Computed values

Mo2YLaN6 [Pm] was studied in PET-OMAD-S (machine-learned potential), where its unit cell volume (10 atoms) equals 158.5 Å³ and its volume per atom equals 15.85 Å³. cubic vanadium mononitride was studied in DFT (PBEsol), where its unit cell volume (8 atoms) equals 67.59 Å³.